Computed values

Crystal & Space group & Functional & Result \\
\hline
sodium manganese platinum arsenide (NaMn$_{2}$PtAs) & P4/nmm, no. 129 & r²SCAN & shear modulus 33 GPa; Young's modulus 82 GPa \\
Zr2TiO6 & P42/mnm & r²SCAN & shear modulus 104 GPa; Young's modulus 270 GPa; Poisson ratio 0.29; density 5.01 g/cm³; hydrostatic bulk modulus 216 GPa; universal anisotropy index 1.6 \\